Simulation summary

Crystal; Space group; Theory; Remark; Formation energy per atom [eV per atom]
Ga₂AlAg₃S₆; P31m, trigonal; r2SCAN+D3(BJ); doubtful: it includes the strain energy of another functional's geometry; -0.68
ZnMn₂Mg; P3m1, trigonal; r2SCAN; -; -0.02
ZnBe₃Se₄; Amm2, orthorhombic; vdW-DF2; -; -0.79
Ir₃Ru₂B₃; P3m1, trigonal; r2SCAN; -; -0.19